Calculated properties

compound	space group	functional	result
zinc-blende BeSe	F-43m	DFT-r2SCAN	max. thickness-shear k² 1.5 %; maximum effective transverse piezoelectric stress constant of a clamped thin film 0.27 C/m²; largest piezoelectric energy harvesting (PEH) figure of merit 1.1 GPa
RbLi2NbS4	#121	r2SCAN+rVV10	d$_{NN}$(Nb–S) 2.28 Å; d$_{NN}$(Li–S) 2.57 Å; d$_{NN}$(Rb–S) 3.22 Å